Computed values

[PBEsol] AlAg4La5 (space group P4/mmm, tetragonal): volume of the unit cell = 263.6 Å³, number of formula units Z = 1
[r2SCAN+D4] VAgRb2S4 (space group Fddd, orthorhombic): volume of the unit cell = 1787 Å³, number of atoms in the cell = 64
[PBEsol] delafossite CoPtO2: volume of the unit cell (hexagonal axes) = 121.0 Å³, number of formula units Z = 3, volume per atom = 10.09 Å³
[PBEsol] AlInCdO4 (space group R3m, rhombohedral): volume of the unit cell (hexagonal axes, Z = 3) = 257.8 Å³, volume per atom = 12.28 Å³
[r2SCAN] Bi3Ag16Ca4Sb (space group P-43m, cubic): volume of the unit cell = 512.3 Å³, number of atoms in the cell = 24, volume per atom = 21.35 Å³
[vdW-DF-cx] CaInI3 (space group Cmcm): volume of the unit cell (20 atoms) = 768.3 Å³
[r2SCAN] MoWRh6 (space group P-6m2): volume of the unit cell = 112.1 Å³, number of formula units Z = 1, volume per atom = 14.02 Å³
[r2SCAN] Al2GaIrSc3Ge2 (space group Amm2, orthorhombic): volume of the unit cell (Z = 2) = 312.7 Å³
[N12] Ti4ZrC4 (space group I4/m): volume of the unit cell (Z = 2) = 205.5 Å³
[PBEsol] PbAlBHfSe6 (space group R3): volume of the unit cell (hexagonal axes, 30 atoms) = 752.9 Å³
[PET-OMat-S (machine-learned potential)] 2H delafossite AlCuO2: volume of the unit cell = 81.59 Å³, number of formula units Z = 2, volume per atom = 10.20 Å³
[HSE06] MgCs2Cl4 (space group I4/mmm, tetragonal): volume of the unit cell = 446.6 Å³, number of atoms in the cell = 14
[r2SCAN] AlCuSTe (space group Cc, monoclinic): volume of the unit cell (16 atoms) = 359.4 Å³
[PET-MAD-S 1.6 (machine-learned potential)] Ga2InAlSb4 (space group P-4m2, tetragonal): volume of the unit cell = 244.4 Å³, number of atoms in the cell = 8, volume per atom = 30.55 Å³
[r2SCAN] Al5NiPtBa (space group Imm2, orthorhombic): volume of the unit cell = 307.1 Å³, number of atoms in the cell = 16
[rVV10] Hf3ZrV2N6 (space group P-6m2): volume of the unit cell = 132.7 Å³, number of atoms in the cell = 12, volume per atom = 11.06 Å³